Computed values

crystal & symmetry & method & result \\
\hline
AuGa2 & Fm-3m & r2SCAN+D3(BJ) & unit cell volume 224.0 Å³; number of atoms in the cell 12 \\
tin(IV) oxide & I-42d & r²SCAN & volume of the unit cell (Z = 4) 268.3 Å³; volume per atom 22.36 Å³ \\
Cs3Ca2CdF9 & P-3m1 & r²SCAN & unit-cell volume 273.9 Å³; number of formula units Z 1 \\
HgCdTe2 & P3m1 & GGA-PBE & cell volume V 586.1 Å³; number of formula units Z 4 \\
SrPdIn2Ga2 & Cmc21 & PET-OMat-S (machine-learned potential) & unit cell volume (Z = 4) 555.5 Å³ \\
Pb4SSeTe2 & P4mm & HSE & unit cell volume 251.7 Å³; number of formula units Z 1 \\
Pd6Ti2HfMg3 & Cmmm & MACE-MPA-0 (machine-learned potential) & volume of the unit cell 400.5 Å³; number of atoms in the cell 24 \\
AlZr & Pnma & r2SCAN+SOC & cell volume (Z = 4) 155.2 Å³; volume per atom 19.40 Å³ \\